Simulation summary

According to r2SCAN, Rb3Ho(BO3)2 [P-3m1] (remark: 4f levels left out) has an energy above hull of 0.0 meV/atom and a density of 4.68 g/cm³.
According to r²SCAN+rVV10, C$_{34}$H$_8$Cu$_4$F$_{20}$ [P$\bar{1}$, #2] has an energy above hull of 406 meV/atom, a cohesive energy of 5.27 eV/atom and a density of 2.30 g/cm³.